First-principles data

Compound & Space group & Case & Theory & Result \\
\hline
LiGaI4 & Pc & - & r²SCAN+rVV10 & formation energy from the elements -0.83 eV atom⁻¹ \\
hexagonal diamond Si & - & +1.5% strain applied along the [11-20] axis & r²SCAN & mean transverse strain ε_trans -0.271 % \\